First-principles data

trigonal NOZr₆ [P-31c] by r²SCAN -> absorption cross section per unit volume of a small sphere in water from 400 to 700 nm 15 μm²/μm³, absorption cross section per unit volume of a small sphere in water from 700 to 1350 nm 4.9 μm²/μm³
monoclinic As₄HfScY₂ [P2/m] by r²SCAN -> absorption cross section per unit volume of a small sphere in water from 400 to 700 nm 12 μm²/μm³, absorption cross section per unit volume of a small sphere in water from 700 to 1350 nm 8.1 μm²/μm³
monoclinic ordered BaSb₀.₅As₀.₅ [Cm] by r2SCAN+rVV10 -> absorption cross section per unit volume of a small sphere in water from 400 to 700 nm 8.7 μm²/μm³, absorption cross section per unit volume of a small sphere in water from 700 to 1350 nm 3.0 μm²/μm³
orthorhombic La₄P₃S [Cmmm] by r2SCAN+rVV10 -> absorption cross section per unit volume of a small sphere in water from 400 to 700 nm 9.9 μm²/μm³, absorption cross section per unit volume of a small sphere in water from 700 to 1350 nm 10 μm²/μm³
orthorhombic Mo₂TaZr [Imm2] by r²SCAN -> absorption cross section per unit volume of a small sphere in water from 400 to 700 nm 11 μm²/μm³, absorption cross section per unit volume of a small sphere in water from 700 to 1350 nm 4.2 μm²/μm³
tetragonal AlB₂Hf₂Ru₅ [P4/mbm] by r²SCAN -> absorption cross section per unit volume of a small sphere in water from 400 to 700 nm 9.2 μm²/μm³, absorption cross section per unit volume of a small sphere in water from 700 to 1350 nm 7.2 μm²/μm³
cubic BiNi₄Sc [F-43m] by r²SCAN -> absorption cross section per unit volume of a small sphere in water from 400 to 700 nm 11 μm²/μm³, absorption cross section per unit volume of a small sphere in water from 700 to 1350 nm 3.0 μm²/μm³
cubic In₇Ir₃ [Im-3m] by r²SCAN -> absorption cross section per unit volume of a small sphere in water from 400 to 700 nm 12 μm²/μm³, absorption cross section per unit volume of a small sphere in water from 700 to 1350 nm 9.6 μm²/μm³